crystal  space group  experimental value  theory  result
potassium tantalum oxide KTaO3  Pm-3m, #221  refractive index 2.24 (cubic, single crystal, at 623 nm), electronic permittivity 4.592  r2SCAN shifted to the HSE06 gap  RI (long-wavelength limit) 2.11; optical permittivity ε_opt 4.45; refractive index at 589 nm 2.18; Abbe number (ν_d) 22; photon energy at which the direct absorption coefficient reaches 1 μm⁻¹ 4.26 eV; theoretical E_onset − E_g 0.68 eV
RbBeCmF6  P2_1/m, #11  -  r2SCAN shifted to the HSE06 gap  RI (long-wavelength limit) 1.47; optical permittivity ε_opt 2.18; refractive index at 589 nm 1.48; long-wavelength refractive-index anisotropy 0.010; Δn(589 nm) 0.010; Abbe number (ν_d) 110
T2-MgAl2C2  -  -  r2SCAN shifted to the HSE06 gap  RI (long-wavelength limit) 2.63; optical permittivity ε_opt 6.91; refractive index at 589 nm 2.76; long-wavelength refractive-index anisotropy 0.196; Δn(589 nm) 0.251; photon energy at which the direct absorption coefficient reaches 1 μm⁻¹ 3.84 eV
C12H9O3PSe  R3c  -  r2SCAN+rVV10 shifted to the HSE06 gap  RI (long-wavelength limit) 1.84; optical permittivity ε_opt 3.39; refractive index at 589 nm 1.90; long-wavelength refractive-index anisotropy 0.022; Δn(589 nm) 0.022; Abbe number (ν_d) 21
rubidium germanide RbGe  I4_1/acd, #142  -  r2SCAN shifted to the HSE06 gap  RI (long-wavelength limit) 2.80; optical permittivity ε_opt 7.81; refractive index at 589 nm 3.72; long-wavelength refractive-index anisotropy 0.018; Δn(589 nm) 0.024; photon energy at which the direct absorption coefficient reaches 1 μm⁻¹ 1.79 eV
F6 Ge1 K1 Na1  Pnma, #62  -  r2SCAN shifted to the HSE06 gap  RI (long-wavelength limit) 1.37; optical permittivity ε_opt 1.89; refractive index at 589 nm 1.38; long-wavelength refractive-index anisotropy 0.005; Δn(589 nm) 0.005; Abbe number (ν_d) 110
cesium calcium chloride Cs2CaCl4  I4/mmm, #139  -  r2SCAN+rVV10 shifted to the HSE06 gap  RI (long-wavelength limit) 1.62; optical permittivity ε_opt 2.62; refractive index at 589 nm 1.64; long-wavelength refractive-index anisotropy 0.007; Δn(589 nm) 0.007; Abbe number (ν_d) 48
silver tin selenide Ag2SnSe3  Cmc2_1, #36  -  r2SCAN+rVV10 shifted to the HSE06 gap  RI (long-wavelength limit) 3.06; optical permittivity ε_opt 9.34; refractive index at 589 nm 2.72; long-wavelength refractive-index anisotropy 0.166; Δn(589 nm) 1.012; photon energy at which the direct absorption coefficient reaches 1 μm⁻¹ 0.71 eV
C9H13Ga  P-1, #2  -  r2SCAN+rVV10 shifted to the HSE06 gap  RI (long-wavelength limit) 1.75; optical permittivity ε_opt 3.08; refractive index at 589 nm 1.80; long-wavelength refractive-index anisotropy 0.233; Δn(589 nm) 0.265; Abbe number (ν_d) 24
Ba2 O1 Te1  Cmcm, #63  -  r2SCAN+rVV10 shifted to the HSE06 gap  RI (long-wavelength limit) 2.18; optical permittivity ε_opt 4.76; refractive index at 589 nm 2.32; long-wavelength refractive-index anisotropy 0.019; Δn(589 nm) 0.037; photon energy at which the direct absorption coefficient reaches 1 μm⁻¹ 2.57 eV
lithium samarium dysprosium sulfide Li3SmDy2S6  C2/m, #12  -  r2SCAN shifted to the HSE06 gap  RI (long-wavelength limit) 2.33; optical permittivity ε_opt 5.44; refractive index at 589 nm 2.45; long-wavelength refractive-index anisotropy 0.099; Δn(589 nm) 0.120; Abbe number (ν_d) 14
silver rhodium vanadium selenide Ag2RhV2Se6  P-1, #2  -  r2SCAN shifted to the HSE06 gap  RI (long-wavelength limit) 3.22; optical permittivity ε_opt 10.4; refractive index at 589 nm 4.03; long-wavelength refractive-index anisotropy 0.319; Δn(589 nm) 1.141; photon energy at which the direct absorption coefficient reaches 1 μm⁻¹ 1.46 eV
silver palladium fluoride Ag2PdF7  C2/c, #15  -  r2SCAN shifted to the HSE06 gap  RI (long-wavelength limit) 2.43; optical permittivity ε_opt 5.92; refractive index at 589 nm 2.27; long-wavelength refractive-index anisotropy 1.250; Δn(589 nm) 0.471; photon energy at which the direct absorption coefficient reaches 1 μm⁻¹ 1.24 eV
C6H4CdN6O8Pb2  C2/c, #15  -  r2SCAN+rVV10 shifted to the HSE06 gap  RI (long-wavelength limit) 1.92; optical permittivity ε_opt 3.70; refractive index at 589 nm 1.97; long-wavelength refractive-index anisotropy 0.242; Δn(589 nm) 0.264; Abbe number (ν_d) 31
cadmium aluminum bismuth telluride CdAlBiTe  R3m, #160  -  r2SCAN+rVV10 shifted to the HSE06 gap  RI (long-wavelength limit) 3.32; optical permittivity ε_opt 11.0; refractive index at 589 nm 3.79; long-wavelength refractive-index anisotropy 0.111; Δn(589 nm) 0.380; photon energy at which the direct absorption coefficient reaches 1 μm⁻¹ 0.75 eV
Ca1 F7 P1  P-1, #2  -  r2SCAN shifted to the HSE06 gap  RI (long-wavelength limit) 1.42; optical permittivity ε_opt 2.01; refractive index at 589 nm 1.42; long-wavelength refractive-index anisotropy 0.016; Δn(589 nm) 0.017; Abbe number (ν_d) 130
Fr3ZnH5  I4/mcm  -  r2SCAN shifted to the HSE06 gap  RI (long-wavelength limit) 1.82; optical permittivity ε_opt 3.31; refractive index at 589 nm 1.88; long-wavelength refractive-index anisotropy 0.017; Δn(589 nm) 0.021; Abbe number (ν_d) 19
Cs4GeCl6  R-3c  -  r2SCAN+rVV10 shifted to the HSE06 gap  RI (long-wavelength limit) 1.75; optical permittivity ε_opt 3.05; refractive index at 589 nm 1.79; long-wavelength refractive-index anisotropy 0.010; Δn(589 nm) 0.011; Abbe number (ν_d) 27
C24H20Cl2CuN4O4  P-1, #2  -  r2SCAN+rVV10 shifted to the HSE06 gap  RI (long-wavelength limit) 1.91; optical permittivity ε_opt 3.66; refractive index at 589 nm 1.99; long-wavelength refractive-index anisotropy 0.566; Δn(589 nm) 0.662; Abbe number (ν_d) 14
Na4HoSc3Se8  R-3m  -  r2SCAN shifted to the HSE06 gap  RI (long-wavelength limit) 2.45; optical permittivity ε_opt 6.02; refractive index at 589 nm 2.67; long-wavelength refractive-index anisotropy 0.185; Δn(589 nm) 0.283; photon energy at which the direct absorption coefficient reaches 1 μm⁻¹ 3.01 eV
At1 Na1 O6 Pt1  P312, #149  -  r2SCAN shifted to the HSE06 gap  RI (long-wavelength limit) 2.51; optical permittivity ε_opt 6.28; refractive index at 589 nm 3.40; long-wavelength refractive-index anisotropy 0.630; Δn(589 nm) 1.595; photon energy at which the direct absorption coefficient reaches 1 μm⁻¹ 2.22 eV
RaMnPoO6  P312  -  r2SCAN shifted to the HSE06 gap  RI (long-wavelength limit) 2.10; optical permittivity ε_opt 4.41; refractive index at 589 nm 2.19; long-wavelength refractive-index anisotropy 0.156; Δn(589 nm) 0.197; Abbe number (ν_d) 14
sodium lithium aluminum hydride NaLi2AlH6  R3, #146  -  r2SCAN shifted to the HSE06 gap  RI (long-wavelength limit) 1.79; optical permittivity ε_opt 3.21; refractive index at 589 nm 1.84; long-wavelength refractive-index anisotropy 0.000; Δn(589 nm) 0.000; Abbe number (ν_d) 25
F11 Sr1 Te2  Ibam, #72  -  r2SCAN shifted to the HSE06 gap  RI (long-wavelength limit) 1.80; optical permittivity ε_opt 3.23; refractive index at 589 nm 3.28; long-wavelength refractive-index anisotropy 0.480; Δn(589 nm) 3.122; photon energy at which the direct absorption coefficient reaches 1 μm⁻¹ 1.42 eV
Cu2PS5  P1  -  r2SCAN+rVV10 shifted to the HSE06 gap  RI (long-wavelength limit) 3.37; optical permittivity ε_opt 11.3; refractive index at 589 nm 1.62; long-wavelength refractive-index anisotropy 1.316; Δn(589 nm) 1.005; photon energy at which the direct absorption coefficient reaches 1 μm⁻¹ 1.14 eV
gamma-Na2B4O7  -  Na2B4O7 (amorphous): refractive index 1.5216 (at 486 nm, fused borax glass)  r2SCAN shifted to the HSE06 gap  RI (long-wavelength limit) 1.54; optical permittivity ε_opt 2.38; refractive index at 589 nm 1.55; long-wavelength refractive-index anisotropy 0.043; Δn(589 nm) 0.044; Abbe number (ν_d) 83
rubidium erbium cadmium bromide RbErCdBr6  P-31c, #163  -  r2SCAN+rVV10 shifted to the HSE06 gap  RI (long-wavelength limit) 1.78; optical permittivity ε_opt 3.18; refractive index at 589 nm 1.82; long-wavelength refractive-index anisotropy 0.019; Δn(589 nm) 0.023; Abbe number (ν_d) 28
Bi14 O36 Se5  C2, #5  -  r2SCAN shifted to the HSE06 gap with spin–orbit coupling  RI (long-wavelength limit) 2.22; optical permittivity ε_opt 4.94; refractive index at 589 nm 2.31; long-wavelength refractive-index anisotropy 0.080; Δn(589 nm) 0.097; Abbe number (ν_d) 19
B2 K1 O6 Sr1 Y1  P2_1/m, #11  -  r2SCAN shifted to the HSE06 gap  RI (long-wavelength limit) 1.70; optical permittivity ε_opt 2.87; refractive index at 589 nm 1.71; long-wavelength refractive-index anisotropy 0.060; Δn(589 nm) 0.063; Abbe number (ν_d) 59
C11H14O3  P1  -  r2SCAN+rVV10 shifted to the HSE06 gap  RI (long-wavelength limit) 1.64; optical permittivity ε_opt 2.70; refractive index at 589 nm 1.66; long-wavelength refractive-index anisotropy 0.069; Δn(589 nm) 0.078; Abbe number (ν_d) 52
ytterbium tantalum fluoride YbTaF7  P2_1/m, #11  -  r2SCAN shifted to the HSE06 gap with spin–orbit coupling  RI (long-wavelength limit) 2.43; optical permittivity ε_opt 5.92; refractive index at 589 nm 0.00; long-wavelength refractive-index anisotropy 0.225; Δn(589 nm) 0.000; photon energy at which the direct absorption coefficient reaches 1 μm⁻¹ 1.37 eV
lithium silver vanadium selenide LiAg2VSe4  I-42m, #121  -  r2SCAN+rVV10 shifted to the HSE06 gap  RI (long-wavelength limit) 3.10; optical permittivity ε_opt 9.59; refractive index at 589 nm 3.90; long-wavelength refractive-index anisotropy 0.223; Δn(589 nm) 0.620; photon energy at which the direct absorption coefficient reaches 1 μm⁻¹ 1.36 eV